Formula; Space group; Case; Method; Outward relaxation of surface Pd atoms relative to the slab center [angstrom]
YPdZn; Pnma, no. 62; (210) slab, Pd-terminated, with Y beneath; r²SCAN; -0.19